DFT results

## alpha-quartz SiO2, (N_O + Zr_Si) complex
HSE06 results
binding energy ((N_O–Zr_Si)^•• from N_O^• + Zr_Si^× + h⁺, isolated defects minus complex): 1.66 eV
binding energy ((N_O–Zr_Si)^• from N_O^• + Zr_Si^×, isolated defects minus complex): 0.12 eV
binding energy ((N_O–Zr_Si)^× from N_O^× + Zr_Si^×, isolated defects minus complex): -0.34 eV
binding energy ((N_O–Zr_Si)′ from N_O′ + Zr_Si^×, isolated defects minus complex): -0.16 eV

## trigonal CaTiTeO6 in P312, No. 149, Ti_Te center
r²SCAN with HSE06 band edges results
remark: further charges may be stable
unpaired electron count at charge 0: 0.00
unpaired electron count at charge -1: 1
unpaired electron count at charge -2: 0.00

## InGaAsP in P-4m2, +1.5% uniaxial strain along [001]
GFN1-xTB (tight binding) results
remark: without LO-TO splitting
ω_max(Γ): 348 cm^-1

## La2PtO4 in Cmce
HSE06 with spin–orbit coupling results
intrinsic σ/τ at 900 K: 0.00026 ×10¹⁸ per Ω m s

## trigonal NdYCu2O4 (neodymium yttrium copper oxide) in P-3m1, No. 164
HSE06 results
remark: 4f levels left out
computed band gap: 3.84 eV

## orthorhombic Ag2SnTe2Se in Cmc21, No. 36, Sn_Ag center, at the allowed chemical potentials that minimize its formation energy
r²SCAN+rVV10 with HSE06 band edges results
remark: further charges may be stable
energy of formation for net charge +3 with the electron chemical potential at the VBM: 1.45 eV
energy of formation for net charge +1 with the electron chemical potential at the VBM: 0.57 eV
energy of formation for net charge -1 with the electron chemical potential at the VBM: 1.61 eV

## amorphous Si-Mg-Y-O (cation ratio Si:Mg:Y = 55:36:9)
r²SCAN+rVV10 results
remark: a learned potential made the glass
density: 2.969 g/cm3
E: 90.8 GPa
⟨CN_cation⟩: 4.56
bond length (mean): 1.872 Å
formation energy E_f: -3.07 eV per atom

## Hf2ZrN4 in I-42d
HSE06 results
computed minimum direct energy gap: 1.77 eV

## tetragonal LiCuNp2O2Se2 in P-4m2, No. 115
r2SCAN results
VB1–VB2 splitting in the spin channel of the VBM: 0.00 eV

## orthorhombic intermetallic CaLaInSn in Pmmm, No. 47
r2SCAN results
computed band gap: 0.00 eV

## tetragonal Mg2YSi2 (magnesium yttrium silicide) in P4/mmm, No. 123, -0.8% biaxial strain parallel to (001)
r2SCAN results
(001) out-of-plane strain: 0.243 %

## rhombohedral intermetallic Sr3Au2 in R-3, No. 148
r2SCAN results
computed band gap with SOC: 0.00 eV